DFT results

r2SCAN meta-GGA predicts that B2 AuCd (space group Pm-3m, No. 221) has a total spin moment of 0.00 μB per formula unit. r2SCAN+rVV10 gives tetragonal K2Cu2ClF5 (space group P4/mbm, No. 127) a total spin moment of 0.00 μB per formula unit.